tetragonal NaMnBi (P4/nmm)
functional: DFT-r2SCAN
crystallographic density Dx: 6.05 g/cm³
energy above the convex hull of competing phases: -98 meV/atom
crystal binding energy relative to isolated atoms: 2.55 eV atom⁻¹

orthorhombic Pb₈S₂Se₃Te₃ (Pmm2), -1% axial strain in the [001] direction
functional: DFT-PBE
calculated Eg^dir: 0.584 eV

La2ScMoO6 (R-3)
functional: DFT-r2SCAN
crystallographic density Dx: 6.45 g/cm³
crystal binding energy relative to isolated atoms: 6.75 eV atom⁻¹

rhombohedral PbZn(BO₃)₂ (R-3)
functional: DFT-HSE06
cell volume per atom: 10.2 A^3/atom

cubic Ru₄Ti₃Al (Im-3m)
functional: DFT-r2SCAN
calculated electronic band gap: 0.00 eV

rhombohedral Mg₂AsCl (R3m), +2.25% axial strain in the [0001] direction
functional: HSEsol
calculated Eg^dir: 0.538 eV

2H-zinc sulphide, P = 4 GPa
functional: WC
calculated Eg^dir: 2.348 eV
experimental value: ZnS (2H, P63mc) at ambient pressure: band gap 3.91 eV (2 K, gap at Gamma)

tetragonal Ti₄CoBi₂ (I4/mcm)
functional: DFT-r2SCAN
crystallographic density Dx: 8.23 g/cm³
crystal binding energy relative to isolated atoms: 4.33 eV atom⁻¹

monoclinic scandium tantalate (P2₁), (100)-plane biaxial strain: +1.5%
functional: DFT-PBEsol
conduction-band effective mass: 1.70 mₑ

(11-20) trigonal ZrTaCN surface (P3m1), thickness t = 9.4 Å
functional: DFT-PBE
surface energy γ: 2.90 J/m^2

La2Fe2Si2C (C2/m)
functional: DFT-r2SCAN
calculated electronic band gap: 0.00 eV

tetragonal KLaFeO₄ (P4/nmm)
functional: r2SCAN+U
total magnetic moment per atom: 0.00 μB/atom